Simulation summary

r2SCAN gives Ba3Y2O6 (Pbam) a mean atomic volume of 17.9 Å³/atom.
r2SCAN gives Sc2Zn15Ga2 (R-3m) a mean atomic volume of 15.1 Å³/atom.
HISS+SOC gives In2Ga2SbAs3 (P3m1) a mean atomic volume of 26.6 Å³/atom.
PBEsol predicts that Tl2PbBr4 (C2/m) (ε_[100] = -1.2%, uniaxial) has a mean atomic volume of 34.6 Å³/atom.
r2SCAN predicts that Sr8MgIn2 (Immm) has a mean atomic volume of 41.9 Å³/atom.
r2SCAN+rVV10 gives NbCo2As3 (P-6m2) a mean atomic volume of 14.8 Å³/atom.
r2SCAN gives Y2CoRu3 (R-3m) a mean atomic volume of 17.1 Å³/atom.
r2SCAN+rVV10 predicts that La8P4Se3 (C2/m) has a mean atomic volume of 29.4 Å³/atom.